First-principles data

[HSE12s] RbNaTlBi, (11-20) thin film, ≈11-Å-thick layer with the outermost Na substituted by In, indices in the ordered crystal's lattice basis: electron affinity = 3.0 eV
[r²SCAN+rVV10] Au2InAlTe4 (space group #82), (102) surface, Te-terminated, with Au2InAlTe3 beneath, from the bulk band edges: surface electron affinity = 4.8 eV
[r2SCAN meta-GGA] Ta12MoO33 (space group #5), (10-1) surface, O-terminated, with a half-occupied layer of Ta, a half-occupied layer of O, O (out of 3 O), a half-occupied layer of Ta, 2 O (out of 3 O), a half-occupied layer of O, a half-occupied layer of Ta and O beneath, from the bulk band edges: surface electron affinity = 3.3 eV
[r2SCAN meta-GGA] Cs2LiCrBr6 (space group #164), (11-20) surface, thickness t = 11.2 Å: surface electron affinity = 4.6 eV
[HSE06 hybrid DFT] Sr3Zr2O7 (space group #139), (001) surface, O-terminated, with Sr beneath, from the bulk band edges: surface electron affinity = 0.4 eV
[r²SCAN+U] iron(III) selenite (space group #176), (10-10) surface, O-terminated, with Se and 2 O beneath, from the bulk band edges: surface electron affinity = 5.0 eV
[HSE06 hybrid DFT] ordered Ge0.75Si0.25 (space group #122), (110) surface, slab thickness 15.9 Å, H-passivated: surface electron affinity = 3.2 eV
[HSE06 hybrid DFT] Sr4NiO6 (space group #167), (11-20) surface, terminated by 2 Sr, with 2 O beneath, from the bulk band edges: surface electron affinity = 1.5 eV
[HISS+SOC] LiZrRhPb (space group F-43m), (110) surface, 6.9 Å film: surface electron affinity = 3.1 eV
[HSE06 hybrid DFT] NaLaTiO4 (space group P4/nmm), (100) surface, 5.6 Å film: surface electron affinity = 1.3 eV
[r2SCAN meta-GGA] PbTiO3 (space group P2/c), (100) surface, ending in half a plane of Pb over O, from the bulk band edges: surface electron affinity = 1.9 eV
[HSE06 hybrid DFT] Ba3TeS2 (space group #164), (10-10) surface, terminated by Ba (out of BaS), with S (out of BaS) and BaTe beneath, from the bulk band edges: surface electron affinity = 0.4 eV
[HSE06 hybrid DFT] iridium(III) fluoride (space group #167), (10-10) surface, IrF3-terminated, with IrF3 beneath, from the bulk band edges: surface electron affinity = 3.9 eV
[HSE06 hybrid DFT] BaNi3V2O8(OH)2 (space group #166), (01-12) surface, H-terminated, with a half-occupied layer of Ni and O beneath, from the bulk band edges: surface electron affinity = 2.3 eV
[HSE06 hybrid DFT] cupric tungstate (space group #2), (001) surface, O-terminated, with Cu beneath, from the bulk band edges: surface electron affinity = 3.7 eV
[r²SCAN+rVV10] Cu2MgSnTe4 (space group #82), (110) surface, Te-terminated, with CuSn beneath, from the bulk band edges: surface electron affinity = 4.9 eV